When In0.375Al0.625N/GaN on GaN(10−10) is calculated with HSE06 + SOC, the calculated E$_g$(In$_{0.375}$Al$_{0.625}$N) is 2.911 eV and the calculated E$_g$(GaN) is 3.222 eV.

We ran HSE06 + SOC on the GaN–In$_{0.375}$Al$_{0.625}$N heterointerface (substrate: ZnO(0001)) and found that its calculated E$_g$(GaN) is 3.036 eV and its calculated E$_g$(In$_{0.375}$Al$_{0.625}$N) is 2.837 eV.